Crystal  Symmetry  System  Functional  Remark  Result  experimental value
orthorhombic BaO$_2$ (barium peroxide)  Pnma  -  r²SCAN  -  energy above the convex hull 23 meV per atom; E$_{coh}$ 4.64 eV atom⁻¹; D$_{calc}$ 5.62 g/cm³  BaO2 (tetragonal, I4/mmm): density 5.43 g/cm³
amorphous Sc2O3  -  interstitial C  HSE  this method failed its lab check; a learned potential made the glass  std. dev. of the +4/+3 charge transition level (above VBM, over sites) 0.26 eV; std. dev. of the +3/+2 charge transition level (above VBM, over sites) 0.46 eV; std. dev. of the +2/+1 charge transition level (above VBM, over sites) 0.19 eV; std. dev. of the 0/-1 charge transition level (above VBM, over sites) 0.38 eV; std. dev. of the -1/-2 charge transition level (above VBM, over sites) 0.42 eV; std. dev. of the -2/-3 charge transition level (above VBM, over sites) 0.24 eV  -
tetragonal CaLaY  P4/nmm  -  r²SCAN  -  DOS at E$_F$ 1.08 per eV per atom  -
In4AsP3  Amm2  -  r²SCAN+rVV10 and r²SCAN  -  dominant Raman mode frequency 297 1/cm; area percentage of the strongest Raman peak 14; Raman efficiency (strongest line) 360 ×10⁻⁹ per cm per sr; differential Raman cross section per unit volume summed over all lines 2700 ×10⁻⁹ per cm per sr; directionally averaged high-frequency permittivity 10.26  -